crystal; space group; system; method; remark; result
Cd2GeSiP4; I-4; Ge vacancy; r²SCAN with HSE06 band edges; -; "(-3/-4) charge transition level above the VBM 1.67 eV; (-3/-4) charge transition level below the CBM 0.42 eV"
La₂YScO₆; P2₁/c; -; r2SCAN; -; "hull distance 21 meV atom⁻¹; atomisation energy per atom 7.09 eV/atom; ρ 5.90 g/cm^3"
CsCl-type OsAl; -; -; r2SCAN; -; avg. Im ε_inter for λ from 800 to 2500 nm 4.0
Y₄Al₅Si₂; P2/m; -; r2SCAN; -; "width of the photon-energy range with hyperbolic dispersion 0.00 eV; avg. Im ε_inter for λ from 800 to 2500 nm 34"
Na₂HfTeO₆; R-3; -; HISS+SOC; -; frequency of the lowest Γ-point optical mode (negative values denote imaginary frequencies) 81.56 1/cm
C₇H₆CuIN₄; C2; holes; r²SCAN + SOC; "The undoped crystal's own electrons and holes change the coefficient by 10 μV/K or more up to 10¹⁸ per cm³ at 900 K, and the second set's often at heavier doping and lower temperature too. Those values hang on the gap, and on giving electrons and holes the same relaxation time. r2SCAN usually makes a gap too narrow. HSE06 gives these bands a gap of 2.79 eV; The holes are so heavy that they may hop rather than move in bands, which the calculation assumes"; "S (600 K, doping 1e+18 cm⁻³) 755 μV/K; S (600 K, doping 1e+19 cm⁻³) 557 μV/K; S (600 K, doping 1e+20 cm⁻³) 358 μV/K; S (600 K, doping 1e+21 cm⁻³) 158 μV/K"
CaPr₂Si₂; P4/mbm; -; r2SCAN; -; "G-modulus 47 GPa; E 112 GPa"
Al₃AsSb₂; I-4m2; -; optB86b-vdW; without LO-TO splitting; highest-frequency Γ mode without LO–TO splitting 347 1/cm
PtZrSe3Te; Pm; -1.5% uniaxial strain along [001]; r²SCAN+rVV10; -; volume 24.3 Å^3/atom
Ag2MnTi2S6; P-31m; -; r2SCAN; -; K_0 62 GPa
Zr4NiP; P4/mcc; -; r2SCAN; -; "Drude plasma frequency 2.7 eV; root-mean-square Fermi velocity 0.26 ×10⁶ m/s; sum of the spin-up and spin-down DOS at the Fermi energy 0.81 per eV per atom; EPC constant λ 0.58; transport EPC parameter 0.59; phonon energy at which the cumulative transport electron-phonon coupling reaches half its total 18 meV"
Mg₂YPt₂; I4/mmm; -; HISS; -; frequency of the lowest Γ-point optical mode (negative values denote imaginary frequencies) 84.79 1/cm